{"compound": "Pb(N3)Cl", "space_group": "P21/m", "method": "DFT-r2SCAN", "principal EFG component V_zz at the Pb site [×10²¹ V/m²]": -2.81, "lead electric field gradient (EFG) asymmetry parameter": 0.62, "principal EFG component V_zz at the Cl site [×10²¹ V/m²]": 2.43, "chlorine electric field gradient (EFG) asymmetry parameter": 0.49, "magnitude of C_Q(Cl) [MHz]": 4.80, "highest Cl NQR frequency [MHz]": 2.49}
{"compound": "intermetallic Hf₂Be₁₇", "space_group": "P6₃/mmc, hexagonal", "method": "DFT-r2SCAN", "incompressibility [GPa]": 133}
{"compound": "tantalum(IV) carbide", "space_group": "P6₃/mmc, hexagonal", "system": "NiAs-type input structure", "method": "DFT-r2SCAN", "average DOS within approximately ±0.2 eV of the Fermi level [states/eV per atom]": 0.354, "⟨v_F⟩ [10⁵ m/s]": 5.241, "G_VRH [GPa]": 187.8, "Young's modulus (Voigt–Reuss–Hill average) [GPa]": 468.5, "E − E_rocksalt [meV per atom]": 336.2, "ν (Hill average)": 0.248, "observed": "TaC (B1, Fm-3m): shear modulus 220 GPa (300 K); TaC (Fm-3m): Young's modulus 560 GPa; TaC (face centered cubic, Fm-3m): Poisson's ratio 0.24"}
{"compound": "Ca2RhGa7", "space_group": "P-4m2", "method": "DFT-r2SCAN", "number of 4d electrons per rhodium atom in filled states": 8.5, "occupied Rh 4d band centre relative to E_F [eV]": -2.19, "number of 4s electrons per gallium atom in filled states": 1.1, "occupied Ga 4s band centre relative to E_F [eV]": -6.89, "number of 4p electrons per gallium atom in filled states": 2.3, "occupied Ga 4p band centre relative to E_F [eV]": -3.49}